Computed values

K2GeF6 (space group P-3m1), (10-10) surface, ending in K over F, from the bulk band edges by HSE06 hybrid DFT → surface electron affinity χ 0.3 eV
InSbS2Se (space group P21/m), two-dimensional structure, 1 layer by rVV10 → surface electron affinity χ 4.5 eV
Mo2SSeTe2 (space group Cm), sheet, 2 layers by HSE06+D3 (remark: doubtful) → surface electron affinity χ 3.9 eV
stannite silver zinc tin sulfide, (101)-oriented surface, terminated by half a plane of Zn over S, from the bulk band edges by HSE06 hybrid DFT → surface electron affinity χ 4.8 eV
ordered Sn0.25Ge0.75 (space group C2), (100)-oriented surface, 16.7 Å film, hydrogen-capped by r2SCAN meta-GGA → surface electron affinity χ 3.8 eV
KHgS (space group C2/m), (001)-oriented surface, 7.1 Å film by r2SCAN+rVV10 → surface electron affinity χ 1.8 eV
Cu2CdSiTeSe3 (space group Cm), (001)-oriented surface, terminated by half a plane of Cu over Te, from the bulk band edges by r2SCAN meta-GGA → surface electron affinity χ 3.9 eV
K2PbO2 (potassium plumbite) (space group P-1), (01-1)-oriented surface, terminated by 2 K over K2PbO3, from the bulk band edges by r2SCAN meta-GGA → surface electron affinity χ 1.4 eV